TiNdO3 (Pnma); r2SCAN+U; site moments without 4f moments (Ti): 0.68 μB